DFT results

DFT-r2SCAN run on K2Zn(SO4)2 (P2_1/c, No. 14) finished: O 2p PDOS per atom integrated over occupied states = 5.0, O 2p-band center vs. VBM (occupied states) = -2.76 eV
r2SCAN+U run on Mn2CrSbO6 (P2_1/c, No. 14) finished: Sb 5p PDOS per atom integrated over occupied states = 1.1, Sb 5p-band center vs. VBM (occupied states) = -5.93 eV, O 2p PDOS per atom integrated over occupied states = 5.1, O 2p-band center vs. VBM (occupied states) = -3.62 eV
r2SCAN+U run on Na2NpF6 (P321, No. 150) finished: Np 6d PDOS per atom integrated over occupied states = 1.2, Np 6d-band center vs. VBM (occupied states) = -4.26 eV, Np 5f PDOS per atom integrated over occupied states = 3.5, Np 5f-band center vs. VBM (occupied states) = -0.70 eV, F 2p PDOS per atom integrated over occupied states = 5.6, F 2p-band center vs. VBM (occupied states) = -3.06 eV
r2SCAN+rVV10 run on CsSnAs (C2/m) finished: Cs 5p PDOS per atom integrated over occupied states = 5.9, Cs 5p-band center vs. VBM (occupied states) = -10.02 eV, Sn 5s PDOS per atom integrated over occupied states = 1.6, Sn 5s-band center vs. VBM (occupied states) = -6.86 eV, Sn 5p PDOS per atom integrated over occupied states = 2.3, As 4s PDOS per atom integrated over occupied states = 1.7
DFT-r2SCAN run on SnNb2O6 (R3m, No. 160) finished: Sn 5s PDOS per atom integrated over occupied states = 1.7, Sn 5s-band center vs. VBM (occupied states) = -3.50 eV, Sn 5p PDOS per atom integrated over occupied states = 1.0, Sn 5p-band center vs. VBM (occupied states) = -2.68 eV, Nb 4d PDOS per atom integrated over occupied states = 2.5, Nb 4d-band center vs. VBM (occupied states) = -4.22 eV
DFT-r2SCAN run on La4PdAu3 (Pmm2, No. 25) finished: Au 5d PDOS per atom integrated over occupied states = 9.5, EF-referenced center of mass of the occupied Au 5d partial DOS = -5.06 eV
DFT-r2SCAN run on CsAg2CeF8 (I422, No. 97) finished: Cs 5p PDOS per atom integrated over occupied states = 6.0, EF-referenced center of mass of the occupied Cs 5p partial DOS = -6.10 eV, Ag 4d PDOS per atom integrated over occupied states = 9.5, EF-referenced center of mass of the occupied Ag 4d partial DOS = -2.27 eV, Ce 5d PDOS per atom integrated over occupied states = 1.1, EF-referenced center of mass of the occupied Ce 5d partial DOS = -4.57 eV
r2SCAN+rVV10 run on AgZn2AlTe4 (I-42m, No. 121) finished: Ag 4d PDOS per atom integrated over occupied states = 9.9, Ag 4d-band center vs. VBM (occupied states) = -3.65 eV, Zn 3d PDOS per atom integrated over occupied states = 10, Zn 3d-band center vs. VBM (occupied states) = -7.02 eV, Al 3p PDOS per atom integrated over occupied states = 1.8, Te 5s PDOS per atom integrated over occupied states = 1.8
r2SCAN+rVV10 run on C18H28MnN6O2S2 (P-1, No. 2) finished: N 2p PDOS per atom integrated over occupied states = 3.4, N 2p-band center vs. VBM (occupied states) = -5.17 eV, H 1s PDOS per atom integrated over occupied states = 0.6, H 1s-band center vs. VBM (occupied states) = -6.64 eV, Mn 3d PDOS per atom integrated over occupied states = 5.2, Mn 3d-band center vs. VBM (occupied states) = -2.10 eV
r2SCAN+rVV10 run on Ba7Al4Sb9 (Pmmn) finished: Ba 5p PDOS per atom integrated over occupied states = 6.0, EF-referenced center of mass of the occupied Ba 5p partial DOS = -13.95 eV, Al 3p PDOS per atom integrated over occupied states = 2.1, Sb 5s PDOS per atom integrated over occupied states = 1.6, EF-referenced center of mass of the occupied Sb 5s partial DOS = -8.96 eV, Sb 5p PDOS per atom integrated over occupied states = 4.3
DFT-r2SCAN run on FeAgZn (P4/nmm) finished: Fe 3d PDOS per atom integrated over occupied states = 6.8, EF-referenced center of mass of the occupied Fe 3d partial DOS = -2.57 eV, Ag 4d PDOS per atom integrated over occupied states = 9.9, EF-referenced center of mass of the occupied Ag 4d partial DOS = -5.00 eV, Zn 3d PDOS per atom integrated over occupied states = 10, EF-referenced center of mass of the occupied Zn 3d partial DOS = -7.55 eV
DFT-r2SCAN run on Ni31Si12 (P321, No. 150) finished: Ni 3d PDOS per atom integrated over occupied states = 8.9, EF-referenced center of mass of the occupied Ni 3d partial DOS = -2.17 eV, Si 3p PDOS per atom integrated over occupied states = 3.1, EF-referenced center of mass of the occupied Si 3p partial DOS = -4.86 eV
r2SCAN+rVV10 run on AgAl4Te7 (Pmn2_1, No. 31) finished: Ag 4d PDOS per atom integrated over occupied states = 9.9, EF-referenced center of mass of the occupied Ag 4d partial DOS = -3.64 eV, Al 3p PDOS per atom integrated over occupied states = 1.8, Te 5s PDOS per atom integrated over occupied states = 1.7, EF-referenced center of mass of the occupied Te 5s partial DOS = -10.97 eV, Te 5p PDOS per atom integrated over occupied states = 4.4
r2SCAN+rVV10 run on Cs3RbOCl2 (Immm) finished: Cs 5p PDOS per atom integrated over occupied states = 5.9, Cs 5p-band center vs. VBM (occupied states) = -9.74 eV, Rb 4p PDOS per atom integrated over occupied states = 6.0, Rb 4p-band center vs. VBM (occupied states) = -11.92 eV, O 2p PDOS per atom integrated over occupied states = 5.5, O 2p-band center vs. VBM (occupied states) = -0.91 eV
r2SCAN+rVV10 run on ordered YTe0.8Se0.2 (I4/mmm, No. 139) finished: Y 4d PDOS per atom integrated over occupied states = 2.2, EF-referenced center of mass of the occupied Y 4d partial DOS = -3.23 eV, Te 5s PDOS per atom integrated over occupied states = 1.6, EF-referenced center of mass of the occupied Te 5s partial DOS = -12.70 eV, Te 5p PDOS per atom integrated over occupied states = 4.5, EF-referenced center of mass of the occupied Te 5p partial DOS = -4.37 eV
DFT-r2SCAN run on HoAl2 (Fd-3m) finished: Ho 5d PDOS per atom integrated over occupied states = 2.2, EF-referenced center of mass of the occupied Ho 5d partial DOS = -1.89 eV, Al 3p PDOS per atom integrated over occupied states = 2.2, EF-referenced center of mass of the occupied Al 3p partial DOS = -3.14 eV